Computed values

Task: estimate the r2SCAN meta-GGA result for ScZr$_{11}$N$_{16}$ (C2/m).
Answer: cell volume V 758.8 Å³ and number of atoms in the cell 56

Task: estimate the HSE06 hybrid DFT result for ilmenite-type MgSnO$_{3}$.
Answer: cell volume V (hexagonal axes, Z = 6) 337.6 Å³ and volume per atom 11.25 Å³

Task: estimate the HSE06 hybrid DFT result for Nb3Cr (C2/m).
Answer: cell volume V 130.6 Å³ and number of atoms in the cell 8

Task: estimate the DFT-LDA result for Cs$_{2}$Cd$_{2}$Br$_{3}$Cl$_{3}$ (R$\bar{3}$m).
Answer: cell volume V (hexagonal axes) 868.4 Å³ and number of formula units Z 3

Q: What does GGA-PBE give for W$_{2}$MoGeSi$_{5}$ (I4mm)?
A: The cell volume V is 252.5 Å³ and the number of atoms in the cell is 18.

Q: What does SevenNet-l3i5 (machine-learned potential) give for S (P3$_{1}$21)?
A: The cell volume V (3 atoms) is 94.66 Å³.

Q: What does r2SCAN+rVV10 give for Ba$_{4}$O$_{3}$ (R$\bar{3}$m)?
A: The cell volume V (hexagonal axes, Z = 3) is 541.8 Å³.

Q: What does r2SCAN+rVV10 give for Tl$_{2}$FeGaO$_{4}$ (I$\bar{4}$)?
A: The cell volume V (Z = 2) is 256.2 Å³.

Task: estimate the r2SCAN meta-GGA result for Zr$_{3}$CoN (Cmcm).
Answer: cell volume V (Z = 4) 323.6 Å³ and volume per atom 16.18 Å³

Task: estimate the r2SCAN+rVV10 result for Cd$_{3}$In$_{2}$Br$_{8}$ (C2/m).
Answer: cell volume V 858.3 Å³ and number of formula units Z 2

Q: What does GGA-PBEsol give for Zr$_{4}$IrPtNi$_{2}$Ge$_{8}$ (Cm)?
A: The cell volume V (32 atoms) is 541.9 Å³.

Q: What does r2SCAN meta-GGA give for In$_{4}$AlN$_{4}$Sb (R3m)?
A: The cell volume V (hexagonal axes) is 528.7 Å³ and the number of atoms in the cell is 30.

Task: estimate the rVV10 result for TaAl$_{2}$F$_{8}$ (C2/m).
Answer: cell volume V (Z = 2) 362.3 Å³

Task: estimate the r2SCAN meta-GGA result for SrCo6O11 (P63/mmc).
Answer: cell volume V 336.6 Å³ and number of atoms in the cell 36

Task: estimate the r2SCAN meta-GGA result for CoAlO3 (R-3).
Answer: cell volume V (hexagonal axes, 30 atoms) 255.6 Å³

Task: estimate the DFT-LDA result for GaY2BN4 (Pm).
Answer: cell volume V (8 atoms) 91.32 Å³

Q: What does DFT-LDA give for GeSi$_{2}$ (C2/c)?
A: The cell volume V is 485.4 Å³ and the number of atoms in the cell is 24.

Q: What does OFR2 give for YRu$_{2}$Ga$_{3}$ (P6/mmm)?
A: The cell volume V is 100.1 Å³ and the number of formula units Z is 1.

Task: estimate the r2SCAN+rVV10 result for Na$_{2}$ZnGeSe$_{4}$ (I$\bar{4}$).
Answer: cell volume V (16 atoms) 410.4 Å³

Q: What does r2SCAN+rVV10 give for BiTeI (R3m)?
A: The cell volume V (hexagonal axes, 9 atoms) is 349.7 Å³.

Task: estimate the r2SCAN meta-GGA result for SrZn$_{2}$N$_{2}$ (Pnma).
Answer: cell volume V 263.2 Å³, number of atoms in the cell 20 and volume per atom 13.16 Å³

Task: estimate the r2SCAN meta-GGA result for Ag$_{3}$Mn$_{3}$TiS$_{8}$ (R$\bar{3}$m).
Answer: cell volume V (hexagonal axes, 45 atoms) 830.2 Å³ and volume per atom 18.45 Å³

Task: estimate the DFT-LDA result for orthorhombic GeS (Pnma) (remark: doubtful: it relaxed to a cell whose proportions differ from the given one's by over 8%).
Answer: cell volume V 152.9 Å³ and number of atoms in the cell 8

Q: What does r2SCAN meta-GGA give for PbSnO3 (P63mc)?
A: The cell volume V (10 atoms) is 179.6 Å³.

Q: What does r2SCAN meta-GGA give for ordered Sn$_{0.4}$Si$_{0.6}$ (R3m)?
A: The cell volume V (hexagonal axes) is 772.6 Å³, the number of atoms in the cell is 30 and the volume per atom is 25.75 Å³.

Task: estimate the r2SCAN meta-GGA result for ZnSc$_{2}$In (Cmcm).
Answer: cell volume V 327.5 Å³, number of formula units Z 4 and volume per atom 20.47 Å³

Q: What does DFT-LDA give for HgCTe$_{2}$ (R3m)?
A: The cell volume V (hexagonal axes, Z = 3) is 280.7 Å³.

Task: estimate the r2SCAN meta-GGA result for Ca$_{16}$Mg$_{12}$Pd (Cm).
Answer: cell volume V (58 atoms) 1870 Å³

Task: estimate the GGA-PBE result for WP (P$\bar{6}$m2).
Answer: cell volume V 29.31 Å³ and number of formula units Z 1

Q: What does HSE06 hybrid DFT give for NiAs-type IrSn?
A: The cell volume V is 76.84 Å³ and the number of formula units Z is 2.

Q: What does rVV10 give for ZrS$_{2}$ (R$\bar{3}$m)?
A: The cell volume V (hexagonal axes, 27 atoms) is 627.9 Å³.

Task: estimate the MACE-MPA-0 (machine-learned potential) result for MgMn$_{5}$Ir$_{2}$ (Amm2).
Answer: cell volume V (16 atoms) 215.9 Å³